First-principles data

r2SCAN+rVV10 gives Ca6ZrO8 [Fm-3m] a magnetic moment of 0.00 μ_B/atom. r2SCAN+rVV10 predicts that C₁₃H₁₉N₃S₂ [P1̄] has an electron density-of-states effective mass of 4.9 m₀, an effective density of states in the conduction band at 300 K of 2.7e+20 per cm³, an energy separation to the next conduction band of 0.02 eV, an effective mass of holes of 3.3 m₀, a m*_DOS,h of 6.0 m₀ and a valence-band effective DOS at 300 K of 3.6e+20 per cm³. r²SCAN predicts that Ca₂TeO₅ [C2/c] has a ΔE(VB1–VB2) of 0.06 eV. r²SCAN gives Y3ScPt12 [P4/mmm] a CIELAB lightness L* of 81, a colour parameter a* of -4, a CIE b* of -6 and a chroma (C*ab) of 7. r2SCAN+rVV10 gives C₁₄H₁₈O₆ [P1̄] a C 2p orbital occupancy per atom of 2.7, a VBM-referenced center of mass of the occupied C 2p partial DOS of -5.72 eV, a H 1s orbital occupancy per atom of 0.7, a VBM-referenced center of mass of the occupied H 1s partial DOS of -6.11 eV, an O 2p orbital occupancy per atom of 4.5 and a VBM-referenced center of mass of the occupied O 2p partial DOS of -5.18 eV. PET-OMat-S (machine-learned potential) predicts that BaAu₃Ni₂ [P6/mmm] has a cell volume per atom of 19.6 Å3/atom. r2SCAN+rVV10 with HSE06 band edges gives v_{Na} in C₂H₈NNaO₆P₂ [P1̄] (in equilibrium with the phases into which the crystal would decompose) (remark: further charges may be stable) a defect formation energy at the valence band maximum (q = 0) of 2.37 eV and a defect formation energy at the valence band maximum (q = -1) of 4.40 eV. r²SCAN predicts that ordered Mg₀.₂Cd₀.₈Te [R3m] has a powder SHG coefficient of 42.8 pm/V, a largest nonlinear optical coefficient d with fundamental and second harmonic polarised in the same direction of 60.4 pm/V and a Miller's rule coefficient Δ of 0.211 pm/V. r²SCAN predicts that Fe₆Ni₅Pd [Cmmm] has a d ln μ/d ln V of the magnetic moment μ of 0.51 and a B of 190 GPa. r²SCAN predicts that Ac₂SbH₃ [C2/m] has a principal component of the electric field gradient at the antimony site of 4.92 ×10²¹ V/m², an EFG asymmetry parameter η at the Sb site of 0.23, an unsigned quadrupole coupling constant (QCC) of Sb of 64.6 MHz and a Sb NQR frequency ν_NQR (highest line) of 19.2 MHz. r2SCAN shifted to the HSE06 gap predicts that Dy₂Se₃ [Pnma] (remark: 4f levels left out) has a calculated absorption onset relative to the band gap of 0.69 eV, a threshold energy for direct absorption of 10 per micrometer of 2.32 eV, a coefficient of direct absorption for 589 nm light of 5.8 per μm and an ideal solar cell efficiency for a 0.5 μm thick absorber with direct absorption only of 15.6 %. r²SCAN gives MgRh₄ [I4/m] (remark: metallic, and in good metals electrons carry most of the heat) a bulk/shear modulus ratio of 1.91, a longitudinal sound velocity of 5.80 km/s, a sound velocity vT (shear mode) of 3.22 km/s, an average sound velocity of 3.59 km/s, a θD of 442 K and a minimum lattice thermal conductivity of 1.2 W m-1 K-1. r²SCAN gives NiSn4 [P4/mmm] a D(EF) with spin-orbit interaction of 0.42 per eV per atom. r²SCAN gives MgAu₂In [Fm3̄m] a real part ε1 of the complex permittivity for 633 nm light of -33 and an imaginary part of the relative permittivity at 633 nm of 22. rSCAN predicts that AlB₂N₃ [Imm2] (at 4 GPa) has a calculated direct gap Eg,dir of 3.938 eV. r²SCAN predicts that Li₂SbSe₃ [C2/m] has an ε2^inter(3 eV) of 5.7 and an ε2^inter(5 eV) of 8.5.